rev-vdW-DF2 run on Ni finished: volume of the unit cell = 42.55 Å³, number of atoms in the cell = 4
DFT-r2SCAN run on orthorhombic LaAu [No. 63] finished: volume of the unit cell (Z = 4) = 221.8 Å³